Simulation summary

| Formula | Space group | Functional | Result |
|---|---|---|---|
| cubic FeRuIrSi | F-43m | r²SCAN | magnetic moment on the iron atom 3.32 Bohr magnetons; magnetic moment on the ruthenium atom 0.74 Bohr magnetons; magnetic moment on the iridium atom 0.48 Bohr magnetons |
| rhombohedral Nb3Co8Zn | R3m | r²SCAN | magnetic moment on the zinc atom -0.03 Bohr magnetons |
| tetragonal Co6Zn2CN | P4/mmm | r²SCAN | magnetic moment on the zinc atom -0.06 Bohr magnetons; magnetic moment on the carbon atom -0.04 Bohr magnetons; magnetic moment on the nitrogen atom 0.10 Bohr magnetons |
| ThCr2Si2-type SrCo2P2 | - | r²SCAN | magnetic moment on the cobalt atom 0.57 Bohr magnetons |
| tetragonal CaCo2Si2N | I4/mmm | r²SCAN | magnetic moment on the cobalt atom 0.29 Bohr magnetons |
| orthorhombic Co2PdPt | Cmmm | r²SCAN | magnetic moment on the cobalt atom 2.19 Bohr magnetons; magnetic moment on the palladium atom 0.37 Bohr magnetons; magnetic moment on the platinum atom 0.39 Bohr magnetons |
| monoclinic Mo2NiPt8 | C2/m | r²SCAN | magnetic moment on the molybdenum atom -0.04 Bohr magnetons; magnetic moment on the nickel atom 0.95 Bohr magnetons |
| monoclinic KLi2MoF6 | C2 | r2SCAN+U | magnetic moment on the molybdenum atom 1.75 Bohr magnetons |
| monoclinic InCrF4 | C2/m | r2SCAN+U+rVV10 | magnetic moment on the chromium atom 2.39 Bohr magnetons |
| rhombohedral Cs2SrU3Se8 | R3m | r2SCAN+rVV10 | magnetic moment on the uranium atom 2.02 Bohr magnetons |
| monoclinic Fe2Pd5Pt4 | P2/m | r²SCAN | magnetic moment on the iron atom 3.37 Bohr magnetons |
| CsUVCl6 | P312 | r2SCAN+U+rVV10 | magnetic moment on the uranium atom 2.68 Bohr magnetons; magnetic moment on the vanadium atom -2.49 Bohr magnetons |
| tetragonal ScVFe2 | P4/mmm | r²SCAN | magnetic moment on the scandium atom -0.49 Bohr magnetons; magnetic moment on the vanadium atom -1.62 Bohr magnetons; magnetic moment on the iron atom 2.44 Bohr magnetons |
| tetragonal La4Sn2As | I-42d | r²SCAN | magnetic moment on the lanthanum atom 0.07 Bohr magnetons |
| orthorhombic Y2ZnAl2 | Immm | r²SCAN | magnetic moment on the yttrium atom 0.20 Bohr magnetons |
| triclinic K2NiNp3O12 | P-1 | r2SCAN+U | magnetic moment on the nickel atom 1.67 Bohr magnetons |